When amorphous Cu58Mo42 is calculated with r2SCAN meta-GGA (remark: a learned potential made the glass; the alloy has partly unmixed; some cells are partly ordered; this method failed its lab check), the total thermal conductivity (100 K) is 2.62 W/(m K), the total thermal conductivity (150 K) is 3.73 W/(m K), the total thermal conductivity (200 K) is 4.78 W/(m K), the total thermal conductivity (250 K) is 5.80 W/(m K), the total thermal conductivity (400 K) is 8.81 W/(m K) and the total thermal conductivity (500 K) is 10.8 W/(m K).